r²SCAN run on GaMg2SbN4 [Pc, #7] finished: formation energy from the elements = -0.58 eV per atom
r2SCAN+rVV10 run on Pnma MgB4(001) on R3m MoS2(0001), fit 2 finished: ideal work of separation = 0.718 J/m2, shortest nearest-neighbor distance across the interface = 1.97 Å, interface dipole barrier = -0.644 eV
r²SCAN run on GaMg2SbO6 [R3, #146] finished: Froehlich coupling parameter of the electron polaron = 1.47, polaron binding energy E_pol (electron) = 118 meV, polaron mass for electrons = 0.47 m_e, mean LO phonon frequency ω_LO = 78 meV
r2SCAN+rVV10 run on PuAgRbBr6 [P-31c, #163] finished: density of states effective mass for electrons = 13 m_e, conduction-band effective DOS at 300 K = 1.2e+21 per cm³, energy of the next same-spin conduction band above the lowest conduction band = 0.22 eV, effective mass of holes = 11 m_e, density of states effective mass of holes = 7.8 m_e, effective density of states for holes at T = 300 K = 5.4e+20 per cm³
PET-MAD-S 1.6 (machine-learned potential) run on Bi2NaLiSe4 [P2/m, #10] finished: volume per atom = 25.7 Å³ per atom
r2SCAN+U and HSE06 run on VLi2F6 [P4_2/mnm, #136] finished: static k value = 8.1
r2SCAN+SOC run on SnSr2O2Se2 [C2/m, #12], electrons in the conduction band finished: largest ratio of power factor to scattering time at 300 K = 17 ×10¹⁰ W/(m K² s), largest ratio of power factor to scattering time at 600 K = 37 ×10¹⁰ W/(m K² s), largest ratio of power factor to scattering time at 900 K = 55 ×10¹⁰ W/(m K² s)
r²SCAN run on In4AsP3 [Pm-3m, #221], -1% uniaxial strain along [110] finished: min. optical phonon freq. at Γ (imag. as negative) = 45.73 1/cm
r2SCAN+U run on Mn3TeO6 (manganese orthotellurate) [R-3, #148] finished: E above hull = 9 meV atom⁻¹, theoretical density = 5.28 g/cm³, spin-orbit-corrected formation energy per atom = -1.789 eV per atom [observed: density 5.31 g/cm³ (Mg3TeO6 type, X-ray density)]
r²SCAN run on Ni2Ir3 [R-3m, #166] finished: formation energy from the elements = 0.03 eV per atom
mBEEF run on AgBa2NaBr6 [R3, #146] finished: calculated lowest direct band-gap energy E_dir = 3.909 eV
r2SCAN+rVV10 run on NpK2Br4Cl2 [C2/m, #12] finished: E above hull = 15 meV atom⁻¹, energy of cohesion = 3.69 eV per atom, theoretical density = 4.01 g/cm³, spin-orbit-corrected formation energy per atom = -1.982 eV per atom